{"compound": "Ca2CeThP4", "space_group": "P2/m", "method": "r²SCAN+rVV10 shifted to the HSE06 gap", "calculated absorption onset energy minus bandgap [eV]": 0.13, "threshold energy for direct absorption of 10 per micrometer [eV]": 1.28, "direct optical absorption coefficient α at λ = 589 nm [per μm]": 33, "ideal solar cell efficiency η (thickness L = 0.5 μm, direct absorption) [%]": 28.0}
{"compound": "ordered ZnS0.5Te0.5", "space_group": "P3m1", "system": "(11-20) biaxial strain, ε = +1.2%", "method": "PBEsol", "frequency of the lowest Γ-point optical mode (negative values denote imaginary frequencies) [cm-1]": 28.69}
{"compound": "CaNi2O3(O2)", "space_group": "Pmmn", "method": "r²SCAN+U", "remark": "without LO-TO splitting", "highest phonon wavenumber at q = 0 (without LO–TO splitting) [cm-1]": 837}
{"compound": "CeNiAsH2", "space_group": "P6_3/mmc", "method": "r2SCAN", "Ni–H nearest-neighbor distance [Å]": 1.57, "Ni–As nearest-neighbor distance [Å]": 2.39, "Ce–H nearest-neighbor distance [Å]": 2.45}
{"compound": "Pd2Cu7Sn3", "space_group": "Imm2", "method": "BLYP", "DOS within ~0.4 eV of EF [states/eV per atom]": 0.308}
{"compound": "Sr3SnSe4", "space_group": "Pmm2", "method": "r²SCAN and r²SCAN+rVV10", "remark": "signs depend on the cell's orientation", "Pockels coefficient r51 [pm/V]": 80.6, "Pockels coefficient r13 [pm/V]": 20.4, "Pockels coefficient r33 [pm/V]": 20.0, "Pockels coefficient r42 [pm/V]": 1.35, "Pockels coefficient r23 [pm/V]": 0.81}
{"compound": "Nb6Sn5", "space_group": "Immm", "method": "r2SCAN", "atomic volume [Å³ per atom]": 20}
{"compound": "Sc3As2Te", "space_group": "P6_3/mmc", "method": "r2SCAN", "electron-phonon interaction constant λel-ph": 0.13, "Σλ_ν/λ for the three lowest phonon branches (ν = 1–3) [%]": 5, "superconducting transition temperature [K]": 0.00, "anisotropic Tc [K]": 0.00, "phonon-enhanced Sommerfeld coefficient [mJ/(K² mol of formula units)]": 4.7, "total DOS at the Fermi level (both spins) [per eV per atom]": 0.29}
{"compound": "InAl2PAs2", "space_group": "Immm", "method": "PET-OMat-S (machine-learned potential)", "frequency of the lowest Γ-point optical mode (negative values denote imaginary frequencies) [cm-1]": 76.15}
{"compound": "CsNaCuAs", "space_group": "P2_1/m", "method": "r²SCAN+rVV10", "principal EFG component Vzz at the As site [×10²¹ V/m²]": 2.34, "ηQ(As)": 0.38, "magnitude of e²qQ/h at the As site [MHz]": 17.6, "position of the highest-frequency peak in the arsenic NQR spectrum [MHz]": 8.99}
{"compound": "BiNS2F6", "space_group": "Cmmm", "system": "+0.75% [100]/[010] shear strain", "method": "HSE06+D3", "calculated E_gap [eV]": 3.1}
{"compound": "YZr2Co9", "space_group": "R-3m", "method": "r2SCAN", "fractional change in magnetic moment per fractional change in volume": 1.32, "bulk modulus (K) [GPa]": 149}
{"compound": "Ta2BeP", "space_group": "P2_1/m", "method": "r2SCAN", "ρ × λ (worst axis) [×10⁻¹⁶ Ω m²]": 17.8}
{"compound": "strontium hydride chloride (SrHCl)", "space_group": "P4/nmm", "method": "r2SCAN", "splitting of the top two valence bands [eV]": 0.23}
{"compound": "Cr2TiTe4", "space_group": "C2/m", "method": "r²SCAN+rVV10", "magnitude of the Cr spin magnetic moment with spin-orbit coupling [Bohr magnetons]": 3.39, "magnitude of the Ti spin magnetic moment with spin-orbit coupling [Bohr magnetons]": 1.17, "magnitude of the Te spin magnetic moment with spin-orbit coupling [Bohr magnetons]": 0.15, "total ms (with SOC) [μB per formula unit]": 8.04}
{"compound": "PdSiP2", "space_group": "Ima2", "method": "SG4", "atomic volume [Å³ per atom]": 18}
{"compound": "cerussite (lead carbonate)", "space_group": "Pnma", "system": "V_O, 8d site (0.09, 0.04, 0.82)", "method": "r²SCAN with HSE06 band edges", "remark": "further charges may be stable", "zero-phonon line (ZPL) for hole capture at q = 0 [eV]": 2.42, "reorganisation energy λ for hole capture by a centre of charge 0 [eV]": 1.46, "mean phonon energy ħω for hole capture at q = 0 [meV]": 79, "classical barrier for nonradiative hole capture in charge state 0 [eV]": 0.16, "Eem (radiative h⁺ capture, initial charge 0) [eV]": 0.96, "emission FWHM at 300 K for hole capture in charge state 0 [eV]": 0.84}
{"compound": "I-42d CuInS2(101) on I-42d CuGaSe2(101), fit 2", "method": "HSE06", "remark": "not checked against measurements", "ΔEv (CuInS2 relative to CuGaSe2) [eV]": -0.21, "ΔEc (CuInS2 relative to CuGaSe2) [eV]": -0.40}
{"compound": "EuRhIn", "space_group": "Pnma", "method": "r2SCAN", "Eu 5d contribution to N(EF) in states per eV per Eu atom": 0.38, "Eu 4f contribution to N(EF) in states per eV per Eu atom": 0.89, "Rh 4d contribution to N(EF) in states per eV per Rh atom": 0.49, "In 5s contribution to N(EF) in states per eV per In atom": 0.056, "In 5p contribution to N(EF) in states per eV per In atom": 0.45}
{"compound": "AuPd2CuSn2", "space_group": "P3m1", "system": "+1% uniaxial strain parallel to [1-100]", "method": "GAM", "atomic volume [Å³ per atom]": 18}
{"compound": "Cs3Rb2ReO6", "space_group": "C2/m", "method": "r2SCAN", "principal EFG component Vzz at the Rb site [×10²¹ V/m²]": 10.5, "ηQ(Rb)": 0.09, "magnitude of e²qQ/h at the Rb site [MHz]": 33.7, "position of the highest-frequency peak in the rubidium NQR spectrum [MHz]": 16.9, "principal EFG component Vzz at the Re site [×10²¹ V/m²]": 4.38, "ηQ(Re)": 0.07}
{"compound": "Lu2O3", "space_group": "Ia-3", "system": "(110) surface, ending in O over LuO, from the bulk band edges", "method": "r2SCAN", "surface ionisation energy [eV]": 5.2}
{"compound": "SrIrAuGa2", "space_group": "P4/nmm", "method": "r2SCAN", "ρ × λ (worst axis) [×10⁻¹⁶ Ω m²]": 22.6}
{"compound": "A15 Nb3Os", "space_group": "Pm-3n", "method": "r2SCAN", "shear modulus μ [GPa]": 93.6, "Young's modulus (Y) [GPa]": 248, "ν": 0.33, "crystallographic density Dx [g/cm^3]": 11.4, "bulk modulus (K) [GPa]": 237, "AU": 0.76, "expt.": "density 11.59 g/cm³"}
{"compound": "a-HfO2–Al2O3–TiO2 (65.5 mol% HfO2, 14.9 mol% Al2O3, 19.5 mol% TiO2)", "method": "r²SCAN with HSE06's shift", "remark": "a learned potential made the glass", "calculated optical band gap Eg from the Tauc plot [eV]": 4.378, "refractive index at 633 nm": 2.079}
{"compound": "Ag3NbSe4", "space_group": "P-43m", "system": "absolute temperature 600 K", "method": "r²SCAN+rVV10", "cubic anharmonic force as a percentage of the harmonic force at classical thermal displacements": 29, "percent of heat-carrying phonon scattering due to four-phonon processes": 48, "wave-like tunneling share of κL in percent": 14}
{"compound": "BiGa3(BO3)4", "space_group": "R32", "system": "hole-type charge carriers", "method": "r²SCAN with spin–orbit coupling", "thermopower at 900 K for a doping level of 1e+18 cm⁻³ [μV K⁻¹]": 756, "thermopower at 900 K for a doping level of 1e+19 cm⁻³ [μV K⁻¹]": 558, "thermopower at 900 K for a doping level of 1e+20 cm⁻³ [μV K⁻¹]": 359, "thermopower at 900 K for a doping level of 1e+21 cm⁻³ [μV K⁻¹]": 164}
{"compound": "NaAgMnTe2", "space_group": "P3m1", "method": "r²SCAN+rVV10", "energy above the hull (EAH) [meV atom⁻¹]": 6, "E_coh per atom [eV/atom]": 3.16, "crystallographic density Dx [g/cm^3]": 5.44, "heat of formation with spin-orbit effects included [eV/atom]": -0.596}
{"compound": "SrMg6Ni6", "space_group": "Immm", "method": "r2SCAN", "number of electrons in occupied 3d states per Ni atom": 9.1, "centroid of the occupied Ni 3d PDOS (EF = 0) [eV]": -1.49}
{"compound": "Cd5OS4", "space_group": "I-4m2", "system": "temperature: 900, bands: hse06, doping: 19", "method": "Boltzmann transport at a constant relaxation time (r²SCAN's bands fitted to HSE06's, with spin-orbit coupling)", "Seebeck coefficient at 900 K and an electron concentration of 10¹⁹ cm⁻³ in the constant relaxation time approximation [μV K⁻¹]": -224, "transport effective mass at an electron density of 10¹⁹ cm⁻³ and 900 K [m₀]": 0.22, "Nv*K* for 10¹⁹ electrons/cm³ at T = 900 K": 0.8, "peak thermoelectric power factor (PF) for electrons at 900 K with a constant relaxation time of 10 fs [μW/(cm K²)]": 7.7, "(S²σ)_max for electron doping along the highest-PF axis (CRTA, τ = 10 fs, T = 900 K) [μW/(cm K²)]": 7.8, "n-type PF_best/PF_worst at 900 K and the optimal doping for the best axis": 1.1}
{"compound": "TaBe3", "space_group": "R-3m", "method": "r2SCAN", "magnetic moment [μ_B/atom]": 0.0}
{"compound": "ordered Ga0.5Al0.5P", "space_group": "I-42d", "system": "Si_Ga", "method": "HSE06", "(0/+1) level relative to the valence band maximum [eV]": 2.24, "(0/+1) level's depth below the conduction band minimum [eV]": 0.05}